{"formula": "triclinic Bi₂In₂OS₅", "sg": "P1", "xc": "r2SCAN+SOC", "theoretical bandgap energy [eV]": 1.3}
{"formula": "monoclinic Ag₂MgSe₃SnTe", "sg": "Cm", "xc": "DFT-HSE06", "theoretical bandgap energy [eV]": 0.9}
{"formula": "trigonal AlGeMo", "sg": "P3₂12", "xc": "DFT-r2SCAN", "theoretical bandgap energy [eV]": 0.0}
{"formula": "alpha-BeO", "case": "under +1.8% shear between [112̄0] and [0001]", "xc": "DFT-r2SCAN", "theoretical bandgap energy [eV]": 8.5, "experiment": "unstrained BeO (P63mc): band gap = 10.59 eV (ground-state structure, not zinc-blende)"}
{"formula": "tetragonal ADA (AsH₆NO₄)", "xc": "DFT-HSE06", "theoretical bandgap energy [eV]": 6.3}
{"formula": "monoclinic F₅Pd", "sg": "C2/c", "xc": "r2SCAN+D3(BJ)", "theoretical bandgap energy [eV]": 0.0}
{"formula": "tetragonal Am₄LaN₅", "sg": "I4/m", "xc": "DFT-HSE06", "theoretical bandgap energy [eV]": 0.0}
{"formula": "rhombohedral Cl₆Rb₃Y", "sg": "R3̄", "xc": "DFT-r2SCAN", "theoretical bandgap energy [eV]": 5.8}
{"formula": "monoclinic AgCu₃Ir", "sg": "Cm", "case": "+2.4% (001) biaxial strain", "xc": "DFT-HSE06", "theoretical bandgap energy [eV]": 0.0}
{"formula": "monoclinic Fe₂Fr₂K₄O₅", "sg": "C2/m", "xc": "DFT-HSE06", "theoretical bandgap energy [eV]": 2.6}
{"formula": "monoclinic CsI₂", "sg": "C2/m", "xc": "evGW0@r2SCAN", "theoretical bandgap energy [eV]": 3.5}
{"formula": "orthorhombic CuLuSe₃Sr", "sg": "Cmcm", "xc": "DFT-HSE06", "theoretical bandgap energy [eV]": 1.9}
{"formula": "cubic CuS₄V₂", "sg": "Fd3̄m", "xc": "LAK", "theoretical bandgap energy [eV]": 0.0, "experiment": "band gap = 0 eV (spinel, a metal, no gap)"}
{"formula": "trigonal BeHSbSr(112̄0) surface", "sg": "P3m1", "case": "16.8 Å thick film", "xc": "DFT-PBEsol", "theoretical bandgap energy [eV]": 1.0}
{"formula": "tetragonal CHfNTi", "sg": "I4₁md", "xc": "DFT-HSE06", "theoretical bandgap energy [eV]": 0.0}
{"formula": "hexagonal CaGe₃Ta", "sg": "P6₃/mmc", "xc": "DFT-r2SCAN", "theoretical bandgap energy [eV]": 0.0}
{"formula": "monoclinic Pb₃SSe₃Sn(0 1 0) surface", "sg": "Cm", "case": "4.2 Å thick film", "xc": "HSE12+SOC", "theoretical bandgap energy [eV]": 2.0}
{"formula": "CaSb2O4", "sg": "C2/m", "xc": "HSE06+D3(BJ)", "theoretical bandgap energy [eV]": 3.7}
{"formula": "Co2MnS4", "sg": "P4122", "xc": "DFT-HSE06", "theoretical bandgap energy [eV]": 0.0}
{"formula": "triclinic C₁₆H₁₇N₃O₄", "sg": "P1̄", "xc": "DFT-HSE06", "theoretical bandgap energy [eV]": 2.6}
{"formula": "monoclinic Ag₂SnSr₂", "sg": "C2/c", "xc": "DFT-r2SCAN", "theoretical bandgap energy [eV]": 0.0}
{"formula": "monoclinic O₄OsSc", "sg": "P2₁/c", "xc": "DFT-HSE06", "theoretical bandgap energy [eV]": 2.1}
{"formula": "triclinic CaCdO₇P₂", "sg": "P1̄", "xc": "DFT-HSE06", "theoretical bandgap energy [eV]": 5.7}
{"formula": "Ti4RhC2Se", "sg": "P-6m2", "xc": "DFT-r2SCAN", "theoretical bandgap energy [eV]": 0.0}
{"formula": "trigonal Cd₂HgMg₃Se₆", "sg": "P3m1", "case": "using the Mg₃Cd₂HgS₆ cell parameters", "xc": "DFT-PBEsol", "theoretical bandgap energy [eV]": 0.9}
{"formula": "monoclinic F₈SiSr₂(0 0 1) surface", "sg": "C2/m", "case": "8.7 Å thick film", "xc": "sX-LDA", "theoretical bandgap energy [eV]": 7.7}
{"formula": "monoclinic Ir₃KPt₂Te₁₀Tl₂", "sg": "C2/m", "xc": "DFT-HSE06", "theoretical bandgap energy [eV]": 0.3}
{"formula": "trigonal I₆PbTlY", "sg": "P312", "xc": "GW (G₀W₀@HSE06)", "theoretical bandgap energy [eV]": 4.7}
{"formula": "Be2BPN4", "sg": "I-42m", "xc": "DFT-HSE06", "theoretical bandgap energy [eV]": 4.8}
{"formula": "RuSn3Pb5", "sg": "Amm2", "xc": "HISS", "theoretical bandgap energy [eV]": 0.0}
{"formula": "rhombohedral HgS", "sg": "R3m", "case": "using the CdS cell parameters", "xc": "PBE0", "theoretical bandgap energy [eV]": 1.0, "experiment": "unstrained HgS (α (trigonal)): band gap = 2.0 eV"}
{"formula": "tetragonal Cu₄IrNi₅", "sg": "P4/mmm", "xc": "PBEsol+DMFT", "theoretical bandgap energy [eV]": 0.0}